DFT results

Q: What does PET-MAD-S 1.6 (machine-learned potential) give for P2 Sr1 Tl2 in C2/m?
A: The conventional cell volume (10 atoms) is 278.6 Å³ and the volume per atom is 27.86 Å³.